Computed values

r2SCAN + spin-orbit coupling gives valence-band holes in HgCd₂Te₂Se (space group Cmc2₁) (remark: The undoped crystal's own electrons and holes change the coefficient by 10 μV/K or more up to 10¹⁸ per cm³ at 600 K and up to 10¹⁹ at 900 K, and the second set's often at heavier doping and lower temperature too. Those values, of which some even have their sign reversed, hang on the gap, and on giving electrons and holes the same relaxation time. r2SCAN usually makes a gap too narrow. HSE06 gives these bands a gap of 0.78 eV) a Seebeck coefficient at 600 K (doping 1e+18 per cm³) of 428 μV/K, a Seebeck coefficient at 600 K (doping 1e+19 per cm³) of 376 μV/K, a Seebeck coefficient at 600 K (doping 1e+20 per cm³) of 193 μV/K and a Seebeck coefficient at 600 K (doping 1e+21 per cm³) of 61 μV/K. As measured, unstrained Au (Fm-3m) has a band gap of 0 eV (a metal, no gap). HSE06 hybrid DFT gives Au (space group Fm-3m) (+1.5% uniaxial strain along [001]) a calculated band gap of 0.00 eV.